crystal & symmetry & theory & result \\
\hline
Nb5In & P4/mmm & r²SCAN & volume of the unit cell 111.5 Å³; number of atoms in the cell 6; volume per atom 18.59 Å³ \\
CsRbTl2BrCl5 & Imm2 & PBEsol & volume of the unit cell (20 atoms) 693.6 Å³ \\
In$_4$Ga$_2$P$_3$As$_3$ & Cm, monoclinic & PBE+D3(BJ) & volume of the unit cell 607.1 Å³; number of formula units Z 2 \\
Ag$_4$Ge$_2$TeS$_5$ & Cm, monoclinic & vdW-DF2 & volume of the unit cell 645.5 Å³; number of atoms in the cell 24 \\
half-Heusler MgCuSb & - & r²SCAN & volume of the unit cell (12 atoms) 236.8 Å³; volume per atom 19.73 Å³ \\
Cd6Sn2S4Te3Se & Fmm2 & PBEsol & volume of the unit cell (64 atoms) 1514 Å³ \\
K$_4$MnO$_4$I & P3m1, trigonal & r²SCAN & volume of the unit cell (10 atoms) 229.7 Å³ \\
Pt$_7$Ag$_5$B$_2$ & P31m, trigonal & r²SCAN & volume of the unit cell 208.5 Å³; number of formula units Z 1 \\
Ta$_4$FeCo & I422, tetragonal & HSE06 & volume of the unit cell (12 atoms) 183.6 Å³ \\
TlSe-type thallium indium ditelluride & - & PET-OMAD-S (machine-learned potential) & volume of the unit cell (16 atoms) 504.7 Å³ \\
NaSrBiF$_6$ & P3, trigonal & LDA & volume of the unit cell 116.4 Å³; number of atoms in the cell 9 \\
IrCo$_2$ & P$\bar{3}$m1, trigonal & PBE & volume of the unit cell (3 atoms) 37.31 Å³ \\